Within AM05, the (111) surface of PtCu3 (Pm-3m) (8.5 Å film) is found to have a γ_surf of 2.0 J m⁻².
The (01-12) surface of Ag8Ga7CrO16 (R-3m) was studied in r²SCAN, where its γ_surf equals 0.8 J m⁻².
Within PBEsol, the (010) face of monoclinic Tl2Sb2O(PO4)2 (P2_1/c) is found to have a γ_surf of 0.1 J m⁻².
Within r²SCAN, the (210) face of cubic MgPdTe (F-43m) is found to have a γ_surf of 0.7 J m⁻².
Within MS-B86bl, the (101) face of tetragonal VW (P4/nmm) (8.2 Å slab) (remark: doubtful: it includes the strain energy of another functional's geometry) is found to have a γ_surf of 3.3 J m⁻².
Within MACE-MPA-0 (machine-learned potential), the (110) face of tetragonal MoIr (P4/mmm) (9.7 Å slab) is found to have a γ_surf of 3.1 J m⁻².
The (211) face of tetragonal CuGaGe2P4 (I-42m) was studied in r²SCAN, where its γ_surf equals 0.9 J m⁻².
The (010) face of mullite-type Bi2Ga2Al2O9 (Bi (out of BiGa) termination above 2 O, Ga (out of BiGa) and O) was studied in r²SCAN, where its γ_surf equals 0.9 J m⁻².
Within r²SCAN, the (001) face of monoclinic Tl2Ge2O7 (C2/m) is found to have a γ_surf of 0.7 J m⁻².
The (11-20) face of rhombohedral Ba4ZrO6 (R-3c) was studied in r²SCAN, where its γ_surf equals 0.7 J m⁻².
The (1-22) face of triclinic Lu6Mg3O2N2Se6F2 (P-1) was studied in r2SCAN+rVV10, where its γ_surf equals 0.8 J m⁻².
Within r2SCAN+rVV10, the (0001) face of trigonal Pt2Cu (P-3m1) is found to have a γ_surf of 1.5 J m⁻².
The (001) face of monoclinic Cu2CdGeSeS3 (Cm) was studied in r²SCAN (remark: may be polar), where its γ_surf equals 1.0 J m⁻².
The (110) face of tetragonal LaSb (P4/mmm) (14.6 Å slab) was studied in LDA (remark: doubtful: it includes the strain energy of another functional's geometry), where its γ_surf equals 0.8 J m⁻².
The (20-1) face of monoclinic Sr4Sb2Se (Cc) was studied in r2SCAN+rVV10 (remark: may be polar), where its γ_surf equals 0.7 J m⁻².
Within r2SCAN+rVV10, the (100) face of monoclinic C4S6 (P2_1/c) is found to have a γ_surf of 0.1 J m⁻².
The (011) face of orthorhombic Li2Cd5O5 (Amm2) was studied in r²SCAN, where its γ_surf equals 0.8 J m⁻².
The (010) surface of BaLaAuS3 (Cmcm) was studied in r2SCAN+rVV10, where its γ_surf equals 0.7 J m⁻².
Within r²SCAN, the (10-10) face of trigonal Pt2Al3 (P-3m1) (a half layer of Al termination above PtAl) is found to have a γ_surf of 1.6 J m⁻².
The (20-1) face of monoclinic Zr2NiCu (P2_1/m) (without spin polarization) was studied in r²SCAN, where its γ_surf equals 1.9 J m⁻².
Within r2SCAN+U+rVV10, the (010) face of orthorhombic CuReO4 (Pnma) is found to have a γ_surf of 0.4 J m⁻².
Within r2SCAN+rVV10, the (11-20) surface of CdIn4As4S (R3m) (ending in CdIn4As4S over CdIn4As4S) is found to have a γ_surf of 0.7 J m⁻².
Within r2SCAN+rVV10, the (110) surface of ScInS3 (C2/m) is found to have a γ_surf of 0.7 J m⁻².
Within r²SCAN, the (102) face of monoclinic HBO2 (P2_1/c) is found to have a γ_surf of 0.2 J m⁻².
The (321) face of cubic TlGa15As16 (I-43m) was studied in r²SCAN (remark: perhaps lowered by a distortion), where its γ_surf equals 0.9 J m⁻².
The (111) face of cubic U3Ni3Sn4 (I-43d) was studied in r²SCAN, where its γ_surf equals 1.3 J m⁻².
Within r²SCAN, the (110) face of monoclinic TaNb2N5 (C2/m) is found to have a γ_surf of 0.8 J m⁻².
The (100) face of monoclinic Ni7Si3 (C2/m) (6.0 Å slab) was studied in PBEsol, where its γ_surf equals 2.2 J m⁻².
The (100) face of cubic ZnBe3Se4 (P-43m) was studied in r2SCAN+rVV10, where its γ_surf equals 0.9 J m⁻².
The (10-1) face of monoclinic Cu2MoO5 (C2/m) (O termination above O) was studied in r²SCAN, where its γ_surf equals 0.3 J m⁻².
The (10-1) face of monoclinic CoGa (P2_1) was studied in r²SCAN, where its γ_surf equals 1.6 J m⁻².
The (0001) face of hexagonal Gd2O3 (P-3m1) (5.8 Å slab) was studied in PBEsol, where its γ_surf equals 0.9 J m⁻².